Calculated properties

Task: estimate the HSE result for the Mg-Sn pair (Mg(Zn)–Sn(In)) in InGaZnO4 (IGZO) (P2/m) (ordered alloy structure) (remark: shallow levels aren't counted).
Answer: most favorable charge state for all E_F from VBM to CBM 1 e